DFT results

Crystal, Symmetry, Functional, r²SCAN bandgap excluding SOC [eV]
RbNaTe, "P4/nmm, #129", r²SCAN, 2.61
K3Mo4O13F·3H2O, "P-1, #2", r²SCAN, 3.65
RbK2LaCl6, R3, r²SCAN, 5.34
Zr2Pt2GaSb, "I-42d, #122", r²SCAN, 1.21
C17H15ClO2, "P21, #4", r²SCAN, 2.09
C18H24N6NiS4, C2, r²SCAN, 1.56
KNaTiO3, C2/c, r²SCAN, 4.14
K2ZnTiSe4, "I-4, #82", r²SCAN, 1.63
elpasolite Cs2LiLaCl6, -, r²SCAN, 5.22
C14H12N2O8, "P-1, #2", r²SCAN, 2.20
Li2Sc2TiS6, "C2/m, #12", r²SCAN, 1.10
FrAl(SO4)2, "P-3, #147", r²SCAN, 6.28
NaCaIrH6, "F-43m, #216", r²SCAN, 3.83
LiCoSe2, "P-3m1, #164", r²SCAN, 0.56
LuY3O6, C2, r²SCAN, 4.50
RbHgF5, "C2/m, #12", r²SCAN, 0.07
InVO4, Cmcm, r²SCAN, 3.60
KHBr, "C2/m, #12", r²SCAN, 5.57
C12H7Cl4NO2S, "P-1, #2", r²SCAN, 3.25